Calculated properties

r²SCAN+rVV10 run on Hf2SiS6 (P-31m, #162) finished: unit-cell volume = 192.7 Å³, number of atoms in the cell = 9
DFT (r2SCAN) run on MgZrN2 (R-3m, #166) finished: unit cell volume (hexagonal axes) = 137.3 Å³, number of atoms in the cell = 12
DFT (r2SCAN) run on Sc7N (P21, #4) finished: volume of the unit cell (Z = 2) = 346.7 Å³, volume per atom = 21.67 Å³
PET-MAD-S 1.6 (machine-learned potential) run on In4AlSb5 (R-3m, #166) finished: unit-cell volume (hexagonal axes) = 814.1 Å³, number of formula units Z = 3
DFT (r2SCAN) run on NiZn2Al (P63/mmc, #194) finished: cell volume (8 atoms) = 108.6 Å³
DFT (PBEsol) run on YNiZn4 (F-43m) finished: cell volume = 368.3 Å³, number of atoms in the cell = 24, volume per atom = 15.35 Å³
r²SCAN+rVV10 run on CrPCl8 (C2/c) finished: unit cell volume = 1010 Å³, number of formula units Z = 4, volume per atom = 25.25 Å³
DFT (r2SCAN) run on LuCu4In (F-43m, #216) finished: unit-cell volume = 358.8 Å³, number of formula units Z = 4